DFT results

crystal & space group & method & remark & result \\
\hline
FePSe$_{3}$ & R$\bar{3}$ & PBE+D3(BJ) & doubtful & volume of the unit cell (hexagonal axes, 30 atoms) 560.3 Å³ \\
monoclinic Sr2CeCu2S5 & C2/m & r2SCAN meta-GGA & - & volume of the conventional unit cell (20 atoms) 437.6 Å³; volume per atom 21.88 Å³ \\
BiNbSe4 & Cmmm & GGA-PBEsol & - & unit cell volume (12 atoms) 329.5 Å³ \\
BaPd2As2 & P4/mmm & r2SCAN meta-GGA & - & unit-cell volume (Z = 1) 111.4 Å³ \\
zircon-type BiO$_{4}$V & - & r2SCAN meta-GGA & - & volume of the unit cell 343.7 Å³; number of formula units Z 4; volume per atom 14.32 Å³ \\
ordered Ta$_{0.5}$Nb$_{0.5}$As & Pc & LAK & - & unit cell volume 144.4 Å³; number of atoms in the cell 8 \\
YLuSi2 & Pm & GGA-PBEsol & - & cell volume V (4 atoms) 80.90 Å³ \\
InTa4Te8 & R3m & r2SCAN meta-GGA & - & cell volume (hexagonal axes, Z = 3) 1094 Å³ \\
InAlN2 & Pna21 & GGA-PBE & - & unit-cell volume (16 atoms) 208.9 Å³ \\
scandium indium aluminum oxide (Sc$_{23}$InAl$_{40}$O$_{96}$) & C222 & r2SCAN meta-GGA & - & cell volume V 3184 Å³; number of formula units Z 2 \\
Ta2Al3C4 & P63/mmc & GGA-PBEsol & - & unit cell volume 198.9 Å³; number of atoms in the cell 18 \\
Sc$_{3}$Ag$_{2}$ intermetallic & I4/mmm & r2SCAN meta-GGA & - & cell volume (Z = 2) 211.4 Å³ \\
Ba$_{2}$Cs$_{2}$STe$_{2}$ & C2/m & HSE06 hybrid DFT & - & volume of the conventional unit cell (Z = 2) 644.3 Å³ \\
TaW$_{2}$Al intermetallic & Immm & HSE06 hybrid DFT & doubtful: it relaxed to a cell whose proportions differ from the given one's by over 8% & cell volume V 130.5 Å³; number of formula units Z 2 \\
niobium chromium nitride (Nb$_{4}$CrN$_{5}$) & I4/mmm & SevenNet-0 (machine-learned potential) & not the ground state & cell volume 215.2 Å³; number of formula units Z 2; volume per atom 10.76 Å³ \\
CGe$_{3}$Sn$_{4}$ & Amm2 & GGA-PBEsol & - & unit cell volume 404.1 Å³; number of atoms in the cell 16 \\
TiAu$_{8}$ intermetallic & I4/mmm & r2SCAN meta-GGA & - & volume of the conventional unit cell (Z = 2) 313.4 Å³; volume per atom 17.41 Å³ \\
Au$_{3}$In intermetallic & Pm$\bar{3}$m & PET-MAD-S 1.6 (machine-learned potential) & - & cell volume V (Z = 1) 74.23 Å³ \\
Ag2CdGeTe3Se & P1 & r2SCAN meta-GGA & - & cell volume 246.1 Å³; number of formula units Z 1 \\
Mg$_{9}$N$_{2}$O$_{9}$Sc$_{2}$ & I4/mmm & r2SCAN meta-GGA & - & volume of the conventional unit cell (44 atoms) 431.6 Å³; volume per atom 9.810 Å³ \\
Lu$_{3}$Pd$_{4}$ intermetallic & R$\bar{3}$ & r2SCAN+rVV10 & - & volume of the conventional unit cell (hexagonal axes) 798.0 Å³; number of atoms in the cell 42; volume per atom 19.00 Å³ \\
zinc tin nitride (ZnSnN$_{2}$) & P3m1 & HSE06 hybrid DFT & - & cell volume V (4 atoms) 48.44 Å³; volume per atom 12.11 Å³ \\
beryllium hafnium silicide (BeHfSi) & P6$_{3}$/mmc & PET-MAD-S 1.6 (machine-learned potential) & - & unit cell volume (6 atoms) 83.43 Å³ \\
ScPb intermetallic & Cmcm & TM & - & volume of the unit cell (Z = 4) 197.9 Å³; volume per atom 24.73 Å³ \\
SrLa$_{2}$ intermetallic & I4/mmm & GGA-PBEsol & - & unit cell volume 233.3 Å³; number of formula units Z 2 \\
manganese aluminum carbide (Mn$_{5}$Al$_{2}$C$_{3}$) & R$\bar{3}$m & r2SCAN meta-GGA & - & cell volume (hexagonal axes, 30 atoms) 324.0 Å³ \\
BiGa$_{2}$InSb$_{2}$ & P3m1 & DFT-LDA & - & volume of the conventional unit cell 184.1 Å³; number of formula units Z 1 \\
vanadium oxide (V$_{2}$O$_{5}$) & Pnma & r2SCAN+rVV10 & - & cell volume (28 atoms) 346.6 Å³ \\
Ta4Si3P & R-3m & GGA-PBEsol & - & volume of the conventional unit cell (hexagonal axes, 24 atoms) 394.3 Å³ \\
CoGaNbS5 & P-3m1 & r2SCAN+rVV10 & - & conventional cell volume 289.8 Å³; number of formula units Z 2; volume per atom 18.11 Å³ \\
cubic CoSe2 & Pa-3 & B3LYP & - & cell volume (Z = 4) 235.3 Å³ \\
CsGdHgSe3 & Cmcm & vdW-DF-cx & - & unit cell volume (24 atoms) 739.2 Å³ \\